Calculated properties

hexagonal trisodium bismuthide (P6$_3$/mmc) / HSE06 + spin-orbit coupling / undoped conductivity over relaxation time (a, 300 K) 0.80 ×10¹⁸ per Ω m s / undoped conductivity over relaxation time (a, 600 K) 2.1 ×10¹⁸ per Ω m s / undoped conductivity over relaxation time (a, 900 K) 3.6 ×10¹⁸ per Ω m s / undoped conductivity over relaxation time (c, 300 K) 0.34 ×10¹⁸ per Ω m s / undoped conductivity over relaxation time (c, 600 K) 1.3 ×10¹⁸ per Ω m s / undoped conductivity over relaxation time (c, 900 K) 2.6 ×10¹⁸ per Ω m s
TmCuB$_5$O$_{10}$ (Ibam) / r²SCAN / shear modulus 64.9 GPa / Young's modulus 169 GPa / Poisson ratio 0.30 / density 4.50 g/cm³ / hydrostatic bulk modulus 110 GPa / universal anisotropy index 4.3
La$_2$Pd$_2$O$_5$ (P4$_2$/m), palladium interstitial / r2SCAN with HSE06 band edges (remark: further charges may be stable) / zero phonon line (electron capture at charge +2) 1.71 eV / relaxation energy (electron capture at charge +2) 0.24 eV / mean phonon energy (electron capture at charge +2) 37 meV / emission peak if radiative (electron capture at charge +2) 1.46 eV
Tl2GaNp3O12 (P-1) / r2SCAN+U / net magnetic moment 0.00 μB/atom
CsTlGe$_2$F$_6$ (C2/c) / r²SCAN / field gradient Vzz (Cs) -2.85 ×10²¹ V/m² / field gradient's asymmetry (Cs) 0.58 / quadrupole coupling size (Cs) 0.236 MHz / highest NQR line (Cs) 0.049 MHz / field gradient Vzz (Tl) 3.60 ×10²¹ V/m² / field gradient's asymmetry (Tl) 0.07
CoCuF$_6$ (C2/m), silver incorporated on the copper sublattice, 1/4 substitution / BEEF-vdW (remark: doubtful: it includes the strain energy of another functional's geometry) / substitution energy 2.20 eV
TlBa$_2$CuHgO$_5$ (I4mm) / r²SCAN (remark: has imaginary modes) / most imaginary phonon frequency -83 cm-1
stannic iodate (P-1), chromium incorporated on the tin sublattice / r2SCAN+rVV10 with HSE06 band edges / emission width at 300 K (electron capture at charge 0) 0.62 eV
ZrNbW2C2 (Pm) / r²SCAN / density of states within about 0.2 eV of the Fermi level 0.382 states/eV per atom / Drude plasma energy (mean over directions) 3.874 eV / resistivity times mean free path, ρλ (mean over directions) 16.15 10⁻¹⁶ Ω m²
Rb$_2$Pt$_2$Cd (R-3m) / r2SCAN+rVV10 / mean Bader charge (Rb) 0.50 e / mean Bader charge (Pt) -0.69 e / mean Bader charge (Cd) 0.37 e
Ba$_2$ScAlO$_5$ (Cm) / r²SCAN / largest electrons' part of the Pockels coefficient 0.66 pm/V
Cu$_2$Au$_2$Zn$_3$ (R-3m) / r²SCAN / colour CIELAB (L*) 88 / colour CIELAB (a*) 4 / colour CIELAB (b*) 19 / colour CIELAB (C*) 19
ErNbO4 (C2/c), electrons / HSE / Seebeck coefficient at 600 K (doping 1e+18 per cm³) -763 μV/K / Seebeck coefficient at 600 K (doping 1e+19 per cm³) -565 μV/K / Seebeck coefficient at 600 K (doping 1e+20 per cm³) -368 μV/K / Seebeck coefficient at 600 K (doping 1e+21 per cm³) -182 μV/K
C$_2$H$_{10}$AlN (P2$_1$/c) / r2SCAN+rVV10 / electron mass (along b) 1.1 m_e / electron mass (at 10° from [10−1]) 1.7 m_e / electron mass (at 5° from [101]) 2.0 m_e
ordered Hf$_{0.25}$Zr$_{0.75}$Fe$_2$ (R3m) / r²SCAN / states at the Fermi level 0.55 per eV per atom
amorphous Hf79Al15La6 oxide / r2SCAN+rVV10 (remark: a learned potential made the glass) / Cahill-Pohl minimum thermal conductivity at 300 K 0.92 W/(m K) / Cahill-Pohl minimum thermal conductivity at high temperature 1.0 W/(m K) / longitudinal speed of sound 4.78 km/s / transverse speed of sound 2.49 km/s
YAg2 (I4/mmm) / r²SCAN / colour CIELAB (L*) 77 / colour CIELAB (a*) -3 / colour CIELAB (b*) -2 / colour CIELAB (C*) 3
Sr2Pd4Ga3Sb (P-4m2) / r²SCAN / field gradient Vzz (Sr) -1.31 ×10²¹ V/m² / field gradient's asymmetry (Sr) 0.66 / quadrupole coupling size (Sr) 9.70 MHz / highest NQR line (Sr) 1.56 MHz / field gradient Vzz (Sb) -15.1 ×10²¹ V/m² / field gradient's asymmetry (Sb) 0.00
Ti$_5$IrZn$_4$ (P4/mmm) / r²SCAN / nearest neighbours (Ti–Ir) 2.68 Å / nearest neighbours (Ti–Zn) 2.69 Å
Na$_3$CoSc$_3$O$_8$ (R-3m) / r2SCAN+U / distance to the next valence band of its spin 0.06 eV
IrRhIn$_2$(110) (Fm-3m), 4.5 Å thin film / HSE / work function 4.58 eV
amorphous Si3N4, Se on N's site, mean over sites / HSE (remark: this method failed its lab check in oxides; a learned potential made the glass) / transition level above valence band (+2/+1) 0.15 eV / transition level below conduction band (+2/+1) 4.06 eV / transition level above valence band (+1/0) 2.47 eV / transition level below conduction band (+1/0) 1.74 eV / transition level above valence band (0/-1) 2.33 eV / transition level below conduction band (0/-1) 1.88 eV
ZnIn8Sn2 (C2/m) / r²SCAN / plasma frequency 7.77 eV / rms Fermi velocity 12.1 ×10⁵ m/s / resistivity times mean free path 10.3 ×10⁻¹⁶ Ω m² / lowest plasma frequency 7.34 eV / highest plasma frequency 8.07 eV / resistivity times mean free path along best axis 9.70 ×10⁻¹⁶ Ω m²
La$_3$CoSn$_7$ (Amm2) / r²SCAN / elastic constant (C11) 112 GPa / elastic constant (C12) 49.5 GPa / elastic constant (C13) 37.8 GPa / elastic constant (C22) 127 GPa / elastic constant (C23) 33.9 GPa / elastic constant (C33) 104 GPa
Sc4InAl (P-6m2) / r²SCAN / formation energy -0.42 eV/atom
LaPd$_5$As$_2$ (Immm) / r²SCAN / bulk modulus 133 GPa
Ti2ON (P63/mmc) / r²SCAN / shear modulus 142 GPa / Young's modulus 360 GPa
KTlAgCl$_4$ (Cmcm) / r2SCAN+rVV10 / states at the Fermi level per eV per atom of its element (Tl 6s) 0.098 / states at the Fermi level per eV per atom of its element (Tl 6p) 0.033 / states at the Fermi level per eV per atom of its element (Ag 4d) 0.75 / states at the Fermi level per eV per atom of its element (Cl 3p) 0.39
Ga$_{30}$As$_5$S$_{65}$ glass / r2SCAN with HSE06's shift (remark: a learned potential made the glass) / refractive index at 1550 nm 2.276
Sr$_4$As$_2$ClBr (P2/m), ε$_{biax}$ = -1% in the (100) plane / r²SCAN / lowest optical phonon at the zone centre (negative if imaginary) 55.78 cm⁻¹ / mean electronic relative permittivity 5.078 / long-wavelength refractive index (mean over directions) 2.253
V$_5$Mn$_4$Co (P4/mmm) / r²SCAN (remark: metallic, and in good metals electrons carry most of the heat) / bulk over shear modulus 1.24 / longitudinal sound speed 5.68 km/s / transverse sound speed 3.54 km/s / mean sound speed 3.91 km/s / Debye temperature 496 K / minimum lattice thermal conductivity 1.3 W/(m K)
Sc$_2$Se$_2$S (C2/m) / derived from HSE06, and from the study of doping limits (r2SCAN+rVV10, against HSE06's band edges) / span between the two doping limits 1.71 eV